DFT results

## Hf22Ni78 amorphous alloy
r2SCAN meta-GGA results
remark: a learned potential made the glass; some cells are partly ordered; this method failed its lab check
vibrational contribution to the thermal conductivity at 300 K: 0.64 W/(m K)

## amorphous Co50Fe21Ti17Nb12
r2SCAN meta-GGA results
remark: a learned potential made the glass; some cells are partly ordered; this method failed its lab check
vibrational contribution to the thermal conductivity at 300 K: 0.88 W/(m K)

## B18Fe70Mo12 amorphous alloy
r2SCAN meta-GGA results
remark: a learned potential made the glass; this method failed its lab check
vibrational contribution to the thermal conductivity at 300 K: 0.86 W/(m K)

## Co0.5W0.5 amorphous alloy
r2SCAN meta-GGA results
remark: a learned potential made the glass; some cells are partly ordered; this method failed its lab check
vibrational contribution to the thermal conductivity at 300 K: 0.54 W/(m K)

## amorphous Fe72Co18P10
r2SCAN meta-GGA results
remark: a learned potential made the glass; some cells are partly ordered; this method failed its lab check
vibrational contribution to the thermal conductivity at 300 K: 0.94 W/(m K)

## Fe57Ni27Ta16 amorphous alloy
r2SCAN meta-GGA results
remark: a learned potential made the glass; some cells are partly ordered; this method failed its lab check
vibrational contribution to the thermal conductivity at 300 K: 0.68 W/(m K)